tetragonal PbSc (No. 141) by r2SCAN => unit cell volume 193.9 Å³, number of formula units Z 4